Simulation summary

HfTi6In (P-6m2) / r²SCAN / cell volume 147.2 Å³ / number of atoms in the cell 8 / volume per atom 18.40 Å³
ScSnIO6 (P312) / GGA-PBEsol / cell volume 126.5 Å³ / number of formula units Z 1
beta-CoAl / LDA / cell volume 21.97 Å³ / number of formula units Z 1 / volume per atom 10.99 Å³
Fe2MnGa (Fm-3m) / GGA-PBE / cell volume 184.6 Å³ / number of formula units Z 4
HfZrTi2O8 (Cmm2) / GGA-PBE / cell volume 282.6 Å³ / number of formula units Z 2
HfRuGe (Pnma) / GGA-PBEsol / cell volume (12 atoms) 193.8 Å³ / volume per atom 16.15 Å³
Zn5S4Se (R3m) / GGA-PBE / cell volume (hexagonal axes) 625.4 Å³ / number of formula units Z 3
Cd4Mg2STe5 (P3m1) / LDA / cell volume (12 atoms) 379.8 Å³ / volume per atom 31.65 Å³
Zr2Cu3AgSi4 (C222) / GGA-PBEsol (remark: doubtful: it relaxed to a cell whose proportions differ from the given one's by over 8%) / cell volume 294.2 Å³ / number of atoms in the cell 20
TaTiPd2 (P4mm) / HSE / cell volume 63.75 Å³ / number of atoms in the cell 4 / volume per atom 15.94 Å³
2H-WSe2 (P63/mmc) / LDA / cell volume 116.8 Å³ / number of formula units Z 2
La4PS3 (I4/mmm) / vdW-DF3-opt1 / cell volume (Z = 2) 405.2 Å³